Simulation summary

[DFT (r2SCAN)] orthorhombic Hf5 Mg5 Mn1 Zr1 (space group Imm2): mass density = 7.874 g cm⁻³, ⟨dNN⟩ = 2.833 angstrom, unit-cell edge length a = 4.859 angstrom, length of lattice vector b = 14.43 angstrom, c = 6.976 angstrom, Mg-site bond length averaged over the 14 nearest neighbours = 3.203 angstrom
[DFT (r2SCAN)] triclinic Ba1 Cs1 F22 H6 N1 Si2 (space group P1): mass density = 2.78 g cm⁻³, decomposition energy ΔEd (compound minus competing phases) = 16 meV atom⁻¹, cohesive energy of the solid = 3.85 eV per atom
[DFT (r2SCAN)] monoclinic Cu11 Ge1 S15 Zn3 (space group Cm): mass density = 4.48 g cm⁻³, decomposition energy ΔEd (compound minus competing phases) = 23 meV atom⁻¹, cohesive energy of the solid = 3.63 eV per atom, density of states at the Fermi level = 0.56 per eV per atom
[r²SCAN+rVV10] amorphous Ta0.65Zr0.27Si0.08O2.33 (remark: a learned potential made the glass): ρ = 6.805 g cm⁻³, elastic modulus (E) = 98.736 GPa, average number of nearest neighbors per cation = 5.761, average bond length d_avg = 1.993 angstrom, formation energy = -3.158 eV per atom
[rev-vdW-DF2] trigonal Hf3 Li1 Se6 (space group P-3m1): mass density = 7.45 g cm⁻³, decomposition energy ΔEd (compound minus competing phases) = 12 meV atom⁻¹, density of states at the Fermi level = 0.26 per eV per atom
[DFT (r2SCAN)] Ba3U2N6 (space group I4/mmm): mass density = 7.75 g cm⁻³, decomposition energy ΔEd (compound minus competing phases) = 39 meV atom⁻¹, cohesive energy of the solid = 5.39 eV per atom
[DFT (r2SCAN)] cubic Cl6 Li1 Rb2 Sb1 (space group Fm-3m): mass density = 3.04 g cm⁻³, decomposition energy ΔEd (compound minus competing phases) = 19 meV atom⁻¹, cohesive energy of the solid = 3.09 eV per atom
[r²SCAN+D3(BJ)] triclinic Au4 Br3 I1 S4 (space group P1): mass density = 6.853 g cm⁻³, ⟨dNN⟩ = 2.324 angstrom, unit-cell edge length a = 5.790 angstrom, length of lattice vector b = 7.534 angstrom, c = 7.547 angstrom, average distance from Br to the nearest atom = 2.469 angstrom
[DFT (r2SCAN)] hexagonal Mo2 N6 W1 (space group P-62m): mass density = 8.95 g cm⁻³, cohesive energy of the solid = 5.72 eV per atom
[DFT (r2SCAN)] BaCu3NbO5 (space group P2221): mass density = 5.65 g cm⁻³, decomposition energy ΔEd (compound minus competing phases) = 52 meV atom⁻¹, cohesive energy of the solid = 5.37 eV per atom
[r²SCAN+rVV10] amorphous aluminum yttrium silicon oxynitride (Al0.73Y0.21Si0.06O0.914N0.411) (remark: a learned potential made the glass): ρ = 3.607 g cm⁻³, elastic modulus (E) = 146.763 GPa, average number of nearest neighbors per cation = 4.612, average bond length d_avg = 1.964 angstrom, formation energy = -2.700 eV per atom
[DFT (r2SCAN)] Mo2ReGeSi5 (space group I4mm): mass density = 8.07 g cm⁻³, decomposition energy ΔEd (compound minus competing phases) = 90 meV atom⁻¹, cohesive energy of the solid = 5.40 eV per atom, density of states at the Fermi level = 0.24 per eV per atom
[DFT (r2SCAN)] hexagonal Cd1 Hg1 O2 (space group P63/mmc): mass density = 8.721 g cm⁻³, unit-cell edge length a = 3.490 angstrom, c = 12.46 angstrom, Cd-site bond length averaged over the 6 nearest neighbours = 2.315 angstrom
[DFT (r2SCAN)] orthorhombic La2 Na1 S10 Ta3 Zr2 (space group Amm2): mass density = 6.03 g cm⁻³, cohesive energy of the solid = 5.81 eV per atom, density of states at the Fermi level = 0.017 per eV per atom
[DFT (r2SCAN)] cubic Ga1 Ni1 Sn1 (space group F-43m): mass density = 7.94 g cm⁻³, decomposition energy ΔEd (compound minus competing phases) = 44 meV atom⁻¹, cohesive energy of the solid = 3.80 eV per atom, density of states at the Fermi level = 0.32 per eV per atom
[DFT (r2SCAN)] monoclinic Ag3 Ca2 F8 (space group C2/m): mass density = 5.14 g cm⁻³
[DFT (r2SCAN)] orthorhombic N5 Nb4 Ta1 (space group Amm2): mass density = 9.532 g cm⁻³, ⟨dNN⟩ = 2.221 angstrom, unit-cell edge length a = 2.878 angstrom, length of lattice vector b = 14.75 angstrom, c = 5.109 angstrom, Nb-site bond length averaged over the 6 nearest neighbours = 2.235 angstrom
[r²SCAN+rVV10] orthorhombic CdC6O2N10H8 (space group Fdd2): mass density = 2.12 g cm⁻³, decomposition energy ΔEd (compound minus competing phases) = 204 meV atom⁻¹, cohesive energy of the solid = 4.60 eV per atom
[DFT (r2SCAN)] rhombohedral Bi2 Pd1 Pt2 (space group R-3m): mass density = 14.21 g cm⁻³, ⟨dNN⟩ = 2.758 angstrom, unit-cell edge length a = 4.199 angstrom, c = 21.00 angstrom, Bi-site bond length averaged over the 6 nearest neighbours = 2.812 angstrom
[r²SCAN+rVV10] cubic Be1 Hg1 O2 (space group I213): mass density = 7.63 g cm⁻³, decomposition energy ΔEd (compound minus competing phases) = 244 meV atom⁻¹, cohesive energy of the solid = 4.07 eV per atom
[DFT (r2SCAN)] tetragonal Mn4 N3 (space group P4/mmm): mass density = 6.10 g cm⁻³, decomposition energy ΔEd (compound minus competing phases) = 1 meV atom⁻¹, cohesive energy of the solid = 4.48 eV per atom, density of states at the Fermi level = 0.29 per eV per atom
[r²SCAN+rVV10] tetragonal Al1 As1 (space group P42/mnm): mass density = 3.56 g cm⁻³, decomposition energy ΔEd (compound minus competing phases) = 79 meV atom⁻¹, cohesive energy of the solid = 3.93 eV per atom [experimental value: Al1 As1 (F-43m): cohesive energy 178 kcal/mol; Al1 As1 (cubic, F-43m): density 3.76 g/cm³ (300 K)]
[DFT (r2SCAN)] Sc2Nb2C3 (space group P4/mmm): mass density = 5.61 g cm⁻³, decomposition energy ΔEd (compound minus competing phases) = 140 meV atom⁻¹, cohesive energy of the solid = 6.86 eV per atom, density of states at the Fermi level = 0.38 per eV per atom
[r²SCAN+rVV10] amorphous Te0.59Ga0.29Ge0.12 (remark: a learned potential made the glass): ρ = 5.345 g cm⁻³, elastic modulus (E) = 28.301 GPa, mean coordination number = 3.103, average bond length d_avg = 2.674 angstrom, formation energy = -0.196 eV per atom